Calculated properties

Compound & Symmetry & Functional & Result \\
\hline
MgTlP$_{3}$O$_{9}$ & P$\bar{6}$c2 & r2SCAN & unit cell volume 383.9 Å³; number of atoms in the cell 28 \\
ZnMg$_{5}$S$_{5}$Se & P2 & LDA & unit cell volume (12 atoms) 267.7 Å³ \\